La3ScS6 in R-3 / r2SCAN+rVV10 / energy separation ΔE to the next valence band 0.00 eV
Cs3PdBr5 in P4/mbm / r2SCAN+rVV10 / energy separation ΔE to the next valence band 0.00 eV